DFT results

r2SCAN + spin-orbit coupling predicts that NiRh2Pt in I-4m2 has an orbital magnetic moment of nickel with spins along c of 0.056 μB.
r²SCAN predicts that RhNb6C4 in Cmcm, no. 63 has a computed band-gap energy of 0.0 eV.
r²SCAN predicts that perrierite-type Ti5Sr4Si4O22 (010) in C2/m, no. 12 (outermost layer a half-occupied layer of Ti2O12, subsurface Sr4Ti3Si4O10) has a γ_surf of 1.3 J/m^2.
r²SCAN predicts that ZnPd5Sc3 in P63/mcm, no. 193 has a Sc 3d PDOS at EF (states/eV/Sc atom) of 0.64, a Pd 4d PDOS at EF (states/eV/Pd atom) of 0.15 and a Zn 3d PDOS at EF (states/eV/Zn atom) of 0.013.